First-principles data

Mn$_{2}$Li$_{4}$Sb$_{3}$ (space group Imm2, no. 44) by r2SCAN => density 4.11 g/cm³, energy relative to competing phases 46 meV atom⁻¹, crystal binding energy relative to isolated atoms 2.77 eV per atom, DOS at E$_{F}$ 0.24 per eV per atom
PdOsSc$_{2}$ (space group Fm$\bar{3}$m, no. 225) by a learned potential, which relaxed it where DFT didn't => volume from machine-learning force field relaxation without DFT refinement 16.78 Å³/atom, ΔE$_{f}$ (MLIP-only relaxation) -0.709 eV per atom, energy above hull after MLIP-only relaxation 50 meV atom⁻¹
ZnTlF$_{3}$ (space group Pm$\bar{3}$m, no. 221) by PBE => density 7.32 g/cm³, energy relative to competing phases -17 meV atom⁻¹, crystal binding energy relative to isolated atoms 3.41 eV per atom
OsCrO$_{4}$ (space group P2$_{1}$/c, no. 14) by r2SCAN+U => density 8.13 g/cm³, energy relative to competing phases 8 meV atom⁻¹, DOS at E$_{F}$ 0.18 per eV per atom
L12 AlZr$_{3}$, under 8 GPa by LDA => DOS within ~0.2 eV of E$_{F}$ 0.652 states/eV per atom, avg. Fermi velocity v$_{F}$ 3.916 10⁵ m/s
CdPb$_{2}$STe$_{2}$ (space group P$\bar{3}$m1, no. 164) by PBEsol => lowest zone-center optical phonon frequency (negative if imaginary) 48.49 cm⁻¹, lattice thermal conductivity (κ$_{xx}$ + κ$_{yy}$ + κ$_{zz}$)/3 at 300 K 1.004 W/m-K, in-plane (⊥ c) lattice thermal conductivity at 300 K 0.998 W/m-K, c-axis component of the lattice thermal conductivity tensor at 300 K 1.016 W/m-K, isotopically pure lattice thermal conductivity κ$_{pure}$ at 300 K, averaged over x, y and z 1.005 W/m-K
MgGeO$_{2}$ (space group R$\bar{3}$m, no. 166) by PBEsol => lowest zone-center optical phonon frequency (negative if imaginary) -100.2 cm⁻¹, one-third of the trace of the high-frequency dielectric tensor 6.551, static refractive index n(0) averaged over directions 2.559
Mn$_{2}$ThSi$_{2}$ (space group I4/mmm, no. 139) by PBE => density 8.00 g/cm³, energy relative to competing phases -85 meV atom⁻¹, crystal binding energy relative to isolated atoms 5.25 eV per atom, DOS at E$_{F}$ 0.22 per eV per atom
PtK$_{2}$Cl$_{3}$F (space group Amm2, no. 38) by r2SCAN => density 3.71 g/cm³, energy relative to competing phases 19 meV atom⁻¹, crystal binding energy relative to isolated atoms 3.50 eV per atom
Sn$_{2}$GeSe$_{6}$ (space group R$\bar{3}$, no. 148), isolated sheet, 3-layer-thick film by PET-OMAD-S+D3(BJ) (machine-learned potential) => cleaving energy 0.7 J/m2
ZB indium(III) phosphide by LAK => calculated lowest direct band-gap energy E$_{dir}$ 1.347 eV; vs lab value: band gap 1.35 eV (cubic (-43m))
AsSeBr (space group P2$_{1}$/m, no. 11) by r2SCAN => calculated E$_{P}$ at the smallest direct gap 0.76 eV
NbTa$_{2}$N$_{3}$ (space group P$\bar{6}$m2, no. 187) by PBEsol => elastic constant C$_{33}$ 844.0 GPa, elastic constant C$_{44}$ 248.8 GPa, VRH Poisson's ratio 0.217, isotropic aggregate V$_{P}$ 7.297 km/s, polycrystalline shear wave velocity 4.387 km/s, Debye temperature from elastic constants 656.5 K
Zn$_{2}$HgCdS$_{4}$ (space group P3m1, no. 156) by GLLB-SC => calculated band gap E$_{g}$ 1.7 eV
Mo$_{2}$MnO$_{4}$ (space group P2/m, no. 10) by r2SCAN+U => density 5.97 g/cm³, energy relative to competing phases 150 meV atom⁻¹
pyrite-type FeTe2 (space group Pa-3) by PBEsol => lowest zone-center optical phonon frequency (negative if imaginary) 101.6 cm⁻¹